Simulation summary

PdSBrCl (space group No. 2) / r²SCAN+rVV10 / field gradient Vzz (S) 20.5 ×10²¹ V/m² / field gradient's asymmetry (S) 0.20 / quadrupole coupling size (S) 34.4 MHz / highest NQR line (S) 17.3 MHz / field gradient Vzz (Br) 83.0 ×10²¹ V/m² / field gradient's asymmetry (Br) 0.02
Ag₃Au₅ (space group No. 65) / r²SCAN / shear modulus 25 GPa / Young's modulus 71 GPa
Mn3Pt2Pd5 (space group P4/mmm) / PBEsol+DMFT / largest lasting moment of a d shell in the paramagnet 3.913 μB / largest instantaneous moment of a d shell 4.008 μB
AgAlO2 (space group Pna21), -3.6% biaxial strain in the (001) plane / HISS+SOC / theoretical smallest direct gap 3.398 eV
TiW₃Fe₈ (space group No. 156) / r²SCAN / mean Bader basin volume (Ti) 9.8 Å³ / mean Bader basin volume (W) 17.1 Å³ / mean Bader basin volume (Fe) 11.8 Å³
CuMgInF₆ (space group No. 102) / r²SCAN / resistivity times mean free path along worst axis 464 ×10⁻¹⁶ Ω m²
BaSrOI2 (space group C2/m) / r²SCAN+U ΔSCF, scaled to measurement / estimated energy of Ce³⁺'s lowest 4f-5d absorption 2.90 eV
Ca₃SiO₅ (space group No. 186) / r²SCAN / largest longitudinal e 0.94 C/m² / largest longitudinal d 10.4 pC/N / largest shear d 12.0 pC/N / size of hydrostatic d 1.9 pC/N / largest longitudinal g 76.3 mV m/N / largest thickness coupling k2 4.9 %
CaZrZn (space group No. 139) / r²SCAN / states at the Fermi level per eV per atom of its element (Ca 3d) 0.58 / states at the Fermi level per eV per atom of its element (Zr 4d) 1.04 / states at the Fermi level per eV per atom of its element (Zn 3d) 0.012
LiPd₂S₃ (space group No. 166) / r²SCAN+rVV10 shifted to the HSE06 gap / refractive index at 589 nm (across c) 4.86 / refractive index at 589 nm (along c) 3.36
Cu3TaTe3Se (space group R3m) / r²SCAN+rVV10 and r²SCAN / strongest Raman line 193 cm-1 / strongest Raman line percent of area 55 / strongest Raman line efficiency 6700 ×10⁻⁹ per cm per sr / total Raman efficiency 12000 ×10⁻⁹ per cm per sr / mean electronic permittivity 8.34
PdAu₁₄Sn (space group No. 38) / r²SCAN / resistivity times mean free path along worst axis 14.7 ×10⁻¹⁶ Ω m²
ZnSiAsP (space group No. 24), arsenic vacancy (V_As) / r²SCAN with HSE06 band edges / transition level above valence band (+1/0) 0.75 eV / transition level below conduction band (+1/0) 1.06 eV / transition level above valence band (0/-1) 0.95 eV / transition level below conduction band (0/-1) 0.87 eV
LiAg₂PdBr₆ (space group No. 1) / HSE / sizes of the largest moments within atomic spheres (Pd) 0.52 μB / sizes of the largest moments within atomic spheres (Br) 0.14 μB
CaMn₂HfO₆ (space group No. 146) / r²SCAN+U / magnetisation 0.80 T
Mg(OH)F (space group Pnma) / r²SCAN+rVV10 / formation energy -2.67 eV per atom